DFT results

* CuPtSe₃ (C2/m, no. 12): DFT-r2SCAN electrons per atom (filled shells, Cu 3d) 9.6, band centre from the Fermi level (filled shells, Cu 3d) -2.52 eV, electrons per atom (filled shells, Pt 5d) 8.4, band centre from the Fermi level (filled shells, Pt 5d) -4.13 eV, electrons per atom (filled shells, Se 4p) 4.4, band centre from the Fermi level (filled shells, Se 4p) -3.43 eV